Calculated properties

Crystal, Space group, Theory, Unit cell volume [Å³], Number of formula units Z
cubic Ti6Al2C, "Fm-3m, No. 225", MACE-MPA-0 (machine-learned potential), 549.3, 4